Calculated properties

CuAsBr (space group R-3m, #166) was studied in r²SCAN+rVV10, where its plasma frequency equals 0.43 eV, its rms Fermi velocity equals 2.28 ×10⁵ m/s, its resistivity times mean free path equals 700 ×10⁻¹⁶ Ω m², its lowest plasma frequency equals 0.38 eV, its highest plasma frequency equals 0.46 eV and its resistivity times mean free path along best axis equals 674 ×10⁻¹⁶ Ω m². Within r2SCAN, CaMg$_{2}$Rh (space group Pnma, #62) is found to have a plasma frequency of 3.71 eV, a rms Fermi velocity of 4.88 ×10⁵ m/s, a resistivity times mean free path of 18.6 ×10⁻¹⁶ Ω m², a lowest plasma frequency of 3.40 eV, a highest plasma frequency of 4.18 eV and a resistivity times mean free path along best axis of 15.6 ×10⁻¹⁶ Ω m².